According to DFT-PBE, TiBeSi in P63/mmc has a bulk modulus K of 136 GPa.

At the DFT (r2SCAN) level, Fe<sub>3</sub>Al<sub>2</sub>Ge in P6/mmm shows a formation energy per atom of -0.13 eV/atom.